Simulation summary

SiOS (space group P2$_1$2$_1$2$_1$) | hybrid DFT (HSE06) (remark: with a line 81% as strong at 56 cm⁻¹) | position of the strongest Raman peak (HSE06) 367 cm^-1